{"formula": "Hf2Ir2Sn", "sg": "P4/mbm", "xc": "DFT-r2SCAN", "colour CIELAB (L*)": 76, "colour CIELAB (a*)": 0.00, "colour CIELAB (b*)": 0.00, "colour CIELAB (C*)": 0.00}
{"formula": "TlInGeCl6", "sg": "P312", "xc": "r²SCAN+rVV10", "volume [Å³/atom]": 29.7}